Computed values

With DFT (r2SCAN), we obtain for Sc6SbO12 (space group R-3) a vibrational contribution to the entropy at 50 K of 15 J/(mol K), a vibrational contribution to the entropy at 100 K of 68 J/(mol K), a vibrational contribution to the entropy at 200 K of 215 J/(mol K), a vibrational contribution to the entropy at 298 K of 346 J/(mol K), a vibrational contribution to the entropy at 600 K of 633 J/(mol K) and a vibrational contribution to the entropy at 1000 K of 864 J/(mol K).
Calculations on hexagonal perovskite Ba5Ta4O15 with DFT (r2SCAN) yield a vibrational contribution to the entropy at 50 K of 53 J/(mol K), a vibrational contribution to the entropy at 100 K of 175 J/(mol K), a vibrational contribution to the entropy at 200 K of 403 J/(mol K), a vibrational contribution to the entropy at 298 K of 581 J/(mol K), a vibrational contribution to the entropy at 600 K of 950 J/(mol K) and a vibrational contribution to the entropy at 1000 K of 1243 J/(mol K).
With DFT (r2SCAN), we obtain for indium phosphite (In2(HPO3)3) (space group P63/m) a vibrational contribution to the entropy at 50 K of 32 J/(mol K), a vibrational contribution to the entropy at 100 K of 90 J/(mol K), a vibrational contribution to the entropy at 200 K of 199 J/(mol K), a vibrational contribution to the entropy at 298 K of 287 J/(mol K), a vibrational contribution to the entropy at 600 K of 495 J/(mol K) and a vibrational contribution to the entropy at 1000 K of 680 J/(mol K).
With r2SCAN+rVV10, we obtain for C14H14Cu2I2N4 (space group P-1) a vibrational contribution to the entropy at 50 K of 65 J/(mol K), a vibrational contribution to the entropy at 100 K of 158 J/(mol K), a vibrational contribution to the entropy at 200 K of 310 J/(mol K), a vibrational contribution to the entropy at 298 K of 432 J/(mol K), a vibrational contribution to the entropy at 600 K of 756 J/(mol K) and a vibrational contribution to the entropy at 1000 K of 1084 J/(mol K).
With DFT (r2SCAN), we obtain for Ag2PdP2O7 (space group C2/c) a vibrational contribution to the entropy at 50 K of 43 J/(mol K), a vibrational contribution to the entropy at 100 K of 102 J/(mol K), a vibrational contribution to the entropy at 200 K of 198 J/(mol K), a vibrational contribution to the entropy at 298 K of 274 J/(mol K), a vibrational contribution to the entropy at 600 K of 440 J/(mol K) and a vibrational contribution to the entropy at 1000 K of 581 J/(mol K).
Calculations on K3GaO3 (space group C2/m) with DFT (r2SCAN) yield a vibrational contribution to the entropy at 50 K of 20.3 J/(mol K), a vibrational contribution to the entropy at 100 K of 66.5 J/(mol K), a vibrational contribution to the entropy at 200 K of 144.2 J/(mol K), a vibrational contribution to the entropy at 298 K of 200.9 J/(mol K), a vibrational contribution to the entropy at 600 K of 313.6 J/(mol K) and a vibrational contribution to the entropy at 1000 K of 400.4 J/(mol K).
Calculations on Be2SeS (space group I-42d) with DFT (r2SCAN) yield a vibrational contribution to the entropy at 50 K of 3.2 J/(mol K), a vibrational contribution to the entropy at 100 K of 15.6 J/(mol K), a vibrational contribution to the entropy at 200 K of 45.2 J/(mol K), a vibrational contribution to the entropy at 298 K of 72.4 J/(mol K), a vibrational contribution to the entropy at 600 K of 132.0 J/(mol K) and a vibrational contribution to the entropy at 1000 K of 180.8 J/(mol K).
With DFT (r2SCAN), we obtain for MnB4 (space group Pnnm) a vibrational contribution to the entropy at 50 K of 0.5 J/(mol K), a vibrational contribution to the entropy at 100 K of 3.0 J/(mol K), a vibrational contribution to the entropy at 200 K of 19.5 J/(mol K), a vibrational contribution to the entropy at 298 K of 41.5 J/(mol K), a vibrational contribution to the entropy at 600 K of 103.5 J/(mol K) and a vibrational contribution to the entropy at 1000 K of 161.0 J/(mol K).
With r2SCAN+U, we obtain for Mg2Mn2Ta2O9 (space group P-3c1) a vibrational contribution to the entropy at 50 K of 15 J/(mol K), a vibrational contribution to the entropy at 100 K of 61 J/(mol K), a vibrational contribution to the entropy at 200 K of 177 J/(mol K), a vibrational contribution to the entropy at 298 K of 280 J/(mol K), a vibrational contribution to the entropy at 600 K of 506 J/(mol K) and a vibrational contribution to the entropy at 1000 K of 687 J/(mol K).
With DFT (r2SCAN), we obtain for Ti2Sn3O10 (space group Cmm2) a vibrational contribution to the entropy at 50 K of 12 J/(mol K), a vibrational contribution to the entropy at 100 K of 54 J/(mol K), a vibrational contribution to the entropy at 200 K of 160 J/(mol K), a vibrational contribution to the entropy at 298 K of 258 J/(mol K), a vibrational contribution to the entropy at 600 K of 480 J/(mol K) and a vibrational contribution to the entropy at 1000 K of 662 J/(mol K).
Calculations on RhPTe (space group P213) with DFT (r2SCAN) yield a vibrational contribution to the entropy at 50 K of 4.5 J/(mol K), a vibrational contribution to the entropy at 100 K of 20.7 J/(mol K), a vibrational contribution to the entropy at 200 K of 54.9 J/(mol K), a vibrational contribution to the entropy at 298 K of 80.4 J/(mol K), a vibrational contribution to the entropy at 600 K of 129.6 J/(mol K) and a vibrational contribution to the entropy at 1000 K of 167.1 J/(mol K).
With DFT (r2SCAN), we obtain for ullmannite-type NiSbSe a vibrational contribution to the entropy at 50 K of 9.3 J/(mol K), a vibrational contribution to the entropy at 100 K of 34.5 J/(mol K), a vibrational contribution to the entropy at 200 K of 76.2 J/(mol K), a vibrational contribution to the entropy at 298 K of 103.8 J/(mol K), a vibrational contribution to the entropy at 600 K of 154.8 J/(mol K) and a vibrational contribution to the entropy at 1000 K of 192.6 J/(mol K).
With r2SCAN+U, we obtain for CrUO4 (space group Pbcn) a vibrational contribution to the entropy at 50 K of 6.6 J/(mol K), a vibrational contribution to the entropy at 100 K of 25.2 J/(mol K), a vibrational contribution to the entropy at 200 K of 71.4 J/(mol K), a vibrational contribution to the entropy at 298 K of 112.8 J/(mol K), a vibrational contribution to the entropy at 600 K of 203.4 J/(mol K) and a vibrational contribution to the entropy at 1000 K of 276.6 J/(mol K).
With DFT (r2SCAN), we obtain for PdAl2 (space group Fm-3m) a vibrational contribution to the entropy at 50 K of 6.3 J/(mol K), a vibrational contribution to the entropy at 100 K of 24.0 J/(mol K), a vibrational contribution to the entropy at 200 K of 59.4 J/(mol K), a vibrational contribution to the entropy at 298 K of 85.2 J/(mol K), a vibrational contribution to the entropy at 600 K of 135.0 J/(mol K) and a vibrational contribution to the entropy at 1000 K of 172.8 J/(mol K).
Calculations on ErHCl (space group R-3m) with r2SCAN+rVV10 yield a vibrational contribution to the entropy at 50 K of 7.8 J/(mol K), a vibrational contribution to the entropy at 100 K of 24.6 J/(mol K), a vibrational contribution to the entropy at 200 K of 51.9 J/(mol K), a vibrational contribution to the entropy at 298 K of 71.1 J/(mol K), a vibrational contribution to the entropy at 600 K of 110.7 J/(mol K) and a vibrational contribution to the entropy at 1000 K of 144.9 J/(mol K).
With DFT (r2SCAN), we obtain for Ba2ZnB6O12 (space group P-1) a vibrational contribution to the entropy at 50 K of 38 J/(mol K), a vibrational contribution to the entropy at 100 K of 116 J/(mol K), a vibrational contribution to the entropy at 200 K of 254 J/(mol K), a vibrational contribution to the entropy at 298 K of 365 J/(mol K), a vibrational contribution to the entropy at 600 K of 626 J/(mol K) and a vibrational contribution to the entropy at 1000 K of 859 J/(mol K).
Calculations on Y3Mg2VS8 (space group R-3m) with DFT (r2SCAN) yield a vibrational contribution to the entropy at 50 K of 32 J/(mol K), a vibrational contribution to the entropy at 100 K of 112 J/(mol K), a vibrational contribution to the entropy at 200 K of 276 J/(mol K), a vibrational contribution to the entropy at 298 K of 396 J/(mol K), a vibrational contribution to the entropy at 600 K of 627 J/(mol K) and a vibrational contribution to the entropy at 1000 K of 804 J/(mol K).
With r2SCAN+rVV10, we obtain for Li2HgGeSe4 (space group I-42m) a vibrational contribution to the entropy at 50 K of 52.8 J/(mol K), a vibrational contribution to the entropy at 100 K of 116.8 J/(mol K), a vibrational contribution to the entropy at 200 K of 216.0 J/(mol K), a vibrational contribution to the entropy at 298 K of 285.6 J/(mol K), a vibrational contribution to the entropy at 600 K of 418.4 J/(mol K) and a vibrational contribution to the entropy at 1000 K of 518.4 J/(mol K).
Calculations on L12 TaCo3 (space group Pm-3m) with DFT (r2SCAN) yield a vibrational contribution to the entropy at 50 K of 6.4 J/(mol K), a vibrational contribution to the entropy at 100 K of 31.2 J/(mol K), a vibrational contribution to the entropy at 200 K of 80.8 J/(mol K), a vibrational contribution to the entropy at 298 K of 116.4 J/(mol K), a vibrational contribution to the entropy at 600 K of 183.2 J/(mol K) and a vibrational contribution to the entropy at 1000 K of 233.6 J/(mol K).
With DFT (r2SCAN), we obtain for AgScSe2 (space group P212121) a vibrational contribution to the entropy at 50 K of 28.4 J/(mol K), a vibrational contribution to the entropy at 100 K of 68.4 J/(mol K), a vibrational contribution to the entropy at 200 K of 126.4 J/(mol K), a vibrational contribution to the entropy at 298 K of 164.0 J/(mol K), a vibrational contribution to the entropy at 600 K of 232.0 J/(mol K) and a vibrational contribution to the entropy at 1000 K of 282.8 J/(mol K).
Calculations on LiGaGeO4 (space group R-3) with DFT (r2SCAN) yield a vibrational contribution to the entropy at 50 K of 7.7 J/(mol K), a vibrational contribution to the entropy at 100 K of 29.4 J/(mol K), a vibrational contribution to the entropy at 200 K of 78.4 J/(mol K), a vibrational contribution to the entropy at 298 K of 121.8 J/(mol K), a vibrational contribution to the entropy at 600 K of 221.9 J/(mol K) and a vibrational contribution to the entropy at 1000 K of 305.2 J/(mol K).
Calculations on ganomalite (Ca5Pb9MnSi9O33) with r2SCAN+U yield a vibrational contribution to the entropy at 50 K of 177 J/(mol K), a vibrational contribution to the entropy at 100 K of 445 J/(mol K), a vibrational contribution to the entropy at 200 K of 918 J/(mol K), a vibrational contribution to the entropy at 298 K of 1294 J/(mol K), a vibrational contribution to the entropy at 600 K of 2115 J/(mol K) and a vibrational contribution to the entropy at 1000 K of 2793 J/(mol K).
Calculations on K4Al3Si3O12Cl (space group P-43n) with DFT (r2SCAN) yield a vibrational contribution to the entropy at 50 K of 37 J/(mol K), a vibrational contribution to the entropy at 100 K of 129 J/(mol K), a vibrational contribution to the entropy at 200 K of 306 J/(mol K), a vibrational contribution to the entropy at 298 K of 451 J/(mol K), a vibrational contribution to the entropy at 600 K of 773 J/(mol K) and a vibrational contribution to the entropy at 1000 K of 1042 J/(mol K).
Calculations on TiRhAs (space group Pnma) with DFT (r2SCAN) yield a vibrational contribution to the entropy at 50 K of 5.7 J/(mol K), a vibrational contribution to the entropy at 100 K of 25.2 J/(mol K), a vibrational contribution to the entropy at 200 K of 62.4 J/(mol K), a vibrational contribution to the entropy at 298 K of 89.1 J/(mol K), a vibrational contribution to the entropy at 600 K of 139.2 J/(mol K) and a vibrational contribution to the entropy at 1000 K of 177.0 J/(mol K).